Simulation summary

1. delafossite CuInO₂ (No. 166), p-type carriers: PBEsol on HSE06 bands (remark: The power factor isn't converged with the carriers' mesh of wavevectors) conductivity mass at 300 K (a) 1.7 m_e, conductivity mass at 300 K (c) 10 m_e
2. wurtzite MgTe, electrons as charge carriers: PBEsol on HSE06 bands + SOC conductivity mass at 300 K (a) 0.20 m_e, conductivity mass at 300 K (c) 0.18 m_e
3. Al₂SbAs (No. 115), p-type carriers: PBEsol on HSE06 bands + SOC conductivity mass at 300 K (a) 0.33 m_e, conductivity mass at 300 K (c) 0.56 m_e